When KAl3(SO4)2(OH)6 in R-3m is calculated with BEEF-vdW, the unit cell volume (hexagonal axes, 78 atoms) is 783.1 Å³.
When Mg₃P₂ in C2/m, monoclinic is calculated with r2SCAN, the unit cell volume is 450.0 Å³ and the number of atoms in the cell is 20.
When LiTiF₄ in I-4m2, tetragonal is calculated with r2SCAN, the cell volume V (Z = 2) is 147.5 Å³ and the volume per atom is 12.29 Å³.
We ran PBEsol on YMnFeSi2 in I-4m2 and found that its cell volume is 148.5 Å³, its number of formula units Z is 2 and its volume per atom is 14.85 Å³.
We ran r²SCAN+rVV10 on SrLaCuSe₃ in Pnma, orthorhombic and found that its volume of the conventional unit cell is 621.8 Å³ and its number of atoms in the cell is 24.
We ran r²SCAN+rVV10 on NbW₃Se₈ in P-6m2, hexagonal and found that its unit cell volume (Z = 1) is 252.3 Å³ and its volume per atom is 21.03 Å³.
When CrPd₄Au₃ in I4/mmm, tetragonal is calculated with PBEsol, the volume of the unit cell is 244.3 Å³, the number of atoms in the cell is 16 and the volume per atom is 15.27 Å³.
We ran optB88-vdW on monoclinic Cu₂GeS₃ in Cc, monoclinic and found that its cell volume is 454.6 Å³ and its number of formula units Z is 4.
We ran SevenNet-0 (machine-learned potential) on CdZnTe₂ in P3m1, trigonal and found that its cell volume V (16 atoms) is 525.8 Å³.
We ran r2SCAN on Ba₂TaW₃N₉ in P6₃/m, hexagonal and found that its unit cell volume is 497.4 Å³, its number of atoms in the cell is 30 and its volume per atom is 16.58 Å³.
When Ca₁₂MgCu₆ in Im-3, cubic is calculated with r2SCAN, the volume of the conventional unit cell is 1126 Å³ and the number of atoms in the cell is 38.
When BiCdO2I in C2/m is calculated with r²SCAN+rVV10, the unit cell volume (20 atoms) is 418.4 Å³ and the volume per atom is 20.92 Å³.
We ran HISS on Ag3AsSe4 in P-43m and found that its unit-cell volume (Z = 1) is 210.8 Å³.
We ran r2SCAN on NaTcO4 in Fd-3m and found that its unit cell volume (Z = 8) is 792.0 Å³.
When VRu₃ in P6₃/mmc, hexagonal is calculated with PBEsol, the unit cell volume is 105.9 Å³ and the number of formula units Z is 2.
We ran PBEsol on AlGa₃ in Pm-3m, cubic and found that its cell volume is 69.71 Å³, its number of formula units Z is 1 and its volume per atom is 17.43 Å³.
When LiBr2F in P4/mmm is calculated with PBEsol, the volume of the conventional unit cell is 86.25 Å³ and the number of atoms in the cell is 4.
We ran r²SCAN+U on Li3NiSbO5 in P-1 and found that its unit cell volume is 187.6 Å³ and its number of formula units Z is 2.
When Ga₃VO₆ in C2/c, monoclinic is calculated with r²SCAN+U, the conventional cell volume (Z = 4) is 427.6 Å³.
When Y₄As₂Te₃ in P-6m2, hexagonal is calculated with PBE, the cell volume (Z = 1) is 285.8 Å³ and the volume per atom is 31.76 Å³.
When Al5P3As2 in I-4m2 is calculated with PBEsol, the conventional cell volume (20 atoms) is 427.6 Å³.
When Ca2TiZrO6 in P4/mmm is calculated with r2SCAN, the cell volume is 127.0 Å³ and the number of formula units Z is 1.
When BSi2P in I-42d is calculated with r2SCAN, the unit cell volume (Z = 4) is 243.2 Å³.
When ScPd7As2 in I4/mmm is calculated with r2SCAN, the unit cell volume (20 atoms) is 326.0 Å³.